Computed values

(001) monoclinic Ca2RhIrO6 surface [P21/c, #14]
functional: RPBE
ΔE_O (RPBE): 1.884 eV
adsorption energy of OOH calculated with the RPBE functional: 3.37 eV
O adsorption energy minus OOH adsorption energy (RPBE): -1.48 eV